DFT (r2SCAN) run on Ir3Si (#140) finished: unit cell volume = 220.6 Å³, number of formula units Z = 4
DFT (r2SCAN) run on CsIr2Ge2 (#139) finished: unit-cell volume (10 atoms) = 250.2 Å³
DFT (PBEsol) run on RhPdGa (#107) finished: cell volume (6 atoms) = 83.42 Å³
DFT (PBEsol) run on cubic Heusler Mn3Ge (Fm-3m) (remark: doubtful) finished: cell volume V = 182.5 Å³, number of atoms in the cell = 16, volume per atom = 11.40 Å³
DFT (PBEsol) run on WRu2Cu (#123) finished: unit cell volume = 54.36 Å³, number of atoms in the cell = 4
DFT (r2SCAN) run on cubic Laves phase LuAl2 finished: volume of the conventional unit cell = 457.0 Å³, number of atoms in the cell = 24
DFT (r2SCAN) run on BiCu7Sc6O14 (R-3) finished: cell volume (hexagonal axes) = 1115 Å³, number of formula units Z = 3, volume per atom = 13.27 Å³
DFT (PBEsol) run on copper germanium selenide (#9) finished: unit-cell volume (24 atoms) = 510.7 Å³
r2SCAN+rVV10 run on CsLaSiSe4 (#4) finished: volume of the unit cell = 437.1 Å³, number of atoms in the cell = 14
DFT (PBEsol) run on V4CoZn (#123) finished: volume of the unit cell = 75.09 Å³, number of formula units Z = 1
DFT (PBEsol) run on V2N (P42/mnm) finished: conventional cell volume (Z = 2) = 62.45 Å³, volume per atom = 10.41 Å³
MACE-MPA-0 (machine-learned potential) run on ScNbFeGe2 (#12) finished: cell volume V (Z = 4) = 325.8 Å³
DFT (PBEsol) run on Ba3RuO5 (#71) finished: unit cell volume (18 atoms) = 288.9 Å³
DFT (r2SCAN) run on In2Ga2P3As (#8) finished: cell volume V = 377.6 Å³, number of formula units Z = 2
WC run on MgSnSe2 (P4/mmm) finished: unit cell volume (Z = 1) = 97.43 Å³
PBEsol+D3 run on InGaSTe (P-3m1) finished: unit cell volume = 213.1 Å³, number of formula units Z = 2
DFT (PBEsol) run on MgTiRhTl (#216) finished: volume of the unit cell = 267.1 Å³, number of formula units Z = 4, volume per atom = 16.69 Å³
DFT (r2SCAN) run on aluminium vanadate (#227) finished: unit cell volume (Z = 8) = 523.7 Å³
DFT (r2SCAN) run on PdCo2Pt5Ni2 (#10) finished: volume of the unit cell (10 atoms) = 136.7 Å³, volume per atom = 13.67 Å³
r2SCAN+D3(BJ)-ATM run on Ca2VI6 (P-31m) finished: unit cell volume (Z = 1) = 343.6 Å³
PET-MAD-S 1.6 (machine-learned potential) run on MoRu6 (C2/m) finished: cell volume (14 atoms) = 194.4 Å³
r2SCAN+U run on BaMn2Ru4O11 (#15) finished: unit-cell volume (Z = 4) = 828.0 Å³
DFT (r2SCAN) run on Ta7Ag6 (#166) finished: cell volume (hexagonal axes, 39 atoms) = 685.3 Å³
DFT (r2SCAN) run on Ho2Be2GeO7 melilite finished: cell volume V (24 atoms) = 257.8 Å³